First-principles data

SrCa2Ga2Si2 in Immm
functional: r²SCAN
interband ε2 (0.5 eV): 6.2
interband ε2 (0.75 eV): 8.3
interband ε2 (1 eV): 9.7
interband ε2 (1.25 eV): 10
interband ε2 (1.5 eV): 7.9
interband ε2 (2 eV): 13

gallium orthovanadate in I-4
functional: r²SCAN
remark: signs depend on the cell's orientation
second-harmonic coefficient (d14): 2.31 pm/V
second-harmonic coefficient (d31): 2.09 pm/V

Ba8Ta9O27 in P4/mmm
functional: r²SCAN
magnetic moment: 0.00 μB/atom

szmikite (MnSO4·H2O)
functional: r2SCAN+U
mean Bader charge (Mn): 1.63 e
mean Bader charge (H): 0.65 e
mean Bader charge (S): 4.10 e
mean Bader charge (O): -1.41 e

tetragonal hafnium dihydride (101) deposited on antifluorite sodium telluride (111)
functional: r2SCAN+rVV10 with HSE06 band edges
remark: this method failed a lab check: a barrier's change between two metals on one substrate
electron barrier: 0.56 eV
hole barrier: 2.16 eV

C6H8N2S4 in P21/c
functional: HSE06
theoretical band gap: 3.53 eV

Sn0.619Zr0.381O2 in P42/mnm, randomly substituted solid solution
functional: r²SCAN
formation energy: -2.54 eV/atom

SrSnSeO6 in P312
functional: PBEsol
theoretical band gap: 2.35 eV

Ca2LaAu6 in P6/mmm
functional: r²SCAN
shear modulus: 14.4 GPa
Young's modulus: 40.6 GPa
Poisson ratio: 0.41
density: 11.1 g/cm³
hydrostatic bulk modulus: 60.9 GPa
universal anisotropy index: 2.7

ordered BaMg0.5Zn0.5Ag3 in C2/m
functional: r²SCAN
formation energy: -0.14 eV/atom

Ga2SiSe in I-42d
functional: HSE06
formation energy: -0.31 eV/atom

Pt2Sn3 in P63/mmc
functional: r²SCAN
remark: metallic, and in good metals electrons carry most of the heat
electronic thermal conductivity by Wiedemann Franz at 300 K: 49 W/(m K)
bulk over shear modulus: 3.38
longitudinal sound speed: 3.81 km/s
transverse sound speed: 1.75 km/s
mean sound speed: 1.98 km/s
Debye temperature: 211 K
minimum lattice thermal conductivity: 0.52 W/(m K)

ScZrPtZn in Pmmm
functional: r²SCAN
interband ε2 (3 eV): 9.4
interband ε2 (5 eV): 13

NaLiS in P4/nmm
functional: r²SCAN
bulk over shear modulus: 1.45
longitudinal sound speed: 6.10 km/s
transverse sound speed: 3.66 km/s
mean sound speed: 4.05 km/s
Debye temperature: 465 K
minimum lattice thermal conductivity: 1.1 W/(m K)

LaAg2Pt3 in Cmmm
functional: MACE-MPA-0 (machine-learned potential)
bulk modulus: 118 GPa

LiB2N2H11 in P21/c
functional: HSE06
theoretical least direct gap: 6.41 eV
theoretical band gap with spin-orbit coupling: 6.36 eV

B2 ScMg in Pm-3m, (110) facet, outermost layer ScMg, subsurface ScMg
functional: r²SCAN
outer atoms move out from slab middle (Sc): -0.19 Å
outer atoms move out from slab middle (Mg): 0.10 Å

K2LiBiCl6 in P21/c
functional: r2SCAN+rVV10
nearest neighbours (Li–Cl): 2.54 Å
nearest neighbours (Bi–Cl): 2.70 Å
nearest neighbours (K–Cl): 3.11 Å

K3AmF8 in I4/mmm
functional: r²SCAN
electron mass (in the ab plane): 18 m_e

ZnGePAs in R3m, under 4 GPa
functional: r2SCAN+SOC
theoretical band gap: 0.00 eV

Nb3Au2 in I4/mmm, Au and Nb on each other's sites, charge: 0
functional: r²SCAN
energy to exchange two nearby atoms: 1.36 eV

chalcopyrite zinc germanium diphosphide in I-42d, +2.25% [100]/[001] shear strain
functional: PBEsol
lowest optical phonon at the zone centre (negative if imaginary): 92.97 cm⁻¹

La2OS2 in Pnma
functional: r²SCAN
nearest neighbours (La–O): 2.37 Å
nearest neighbours (La–S): 2.88 Å

silver aluminum ditelluride in Pmn21, under biaxial strain of +1.6% in the (100) plane
functional: PBEsol
lowest optical phonon at the zone centre (negative if imaginary): 24.42 cm⁻¹

Ca3FeAlSi3O12 in Ia-3
functional: HSE06
sizes of the largest moments within atomic spheres (Fe): 4.09 μB

Ca2MgAg4Al3 in P-4m2
functional: r²SCAN
mean Bader basin volume (Ca): 15.2 Å³
mean Bader basin volume (Mg): 7.6 Å³
mean Bader basin volume (Ag): 31.9 Å³
mean Bader basin volume (Al): 16.0 Å³

Mg2NiAg in Fm-3m, in the Mg2PtAg lattice
functional: HSE06
theoretical band gap: 0.00 eV

magnesium molybdate in Cmcm, n-type carriers
functional: r2SCAN + spin-orbit coupling
remark: The electrons are so heavy that they may hop rather than move in bands, which the calculation assumes
Seebeck coefficient at 300 K (doping 1e+18 per cm³): -829 μV/K
Seebeck coefficient at 300 K (doping 1e+19 per cm³): -630 μV/K
Seebeck coefficient at 300 K (doping 1e+20 per cm³): -432 μV/K
Seebeck coefficient at 300 K (doping 1e+21 per cm³): -235 μV/K

Nb3SnS5Se3 in P3m1, under 2 GPa
functional: r2SCAN+rVV10
change in volume: -4.514 %

Mg2VSbO6 in R3
functional: r²SCAN
quadrupole coupling size (Sb): 3.73 MHz
highest NQR line (Sb): 1.12 MHz

IrAsS4 in C2/m
functional: r2SCAN+rVV10
rms displacement at 298 K (Ir, a): 0.079 Å
rms displacement at 298 K (Ir, b): 0.052 Å
rms displacement at 298 K (Ir, c): 0.055 Å
rms displacement at 298 K (As, a): 0.088 Å
rms displacement at 298 K (As, b): 0.069 Å
rms displacement at 298 K (As, c): 0.066 Å

RbGe3TaO9 in P-6c2
functional: HSE06
electronic permittivity: 2.89
refractive index: 1.70
birefringence: 0.059
reflectance below the gap: 0.067
electronic polarisability: 20.4 Å³ per formula unit